Calculations on CaAg₁₀Al₂ (Immm) with r²SCAN yield a unit-cell volume of 478.9 Å³ and a number of formula units Z of 2.